DFT results

formula; space group; functional; unit cell volume (Z = 8) [Å³]
Sm4GaSbS9; Aea2, #41; r²SCAN; 2765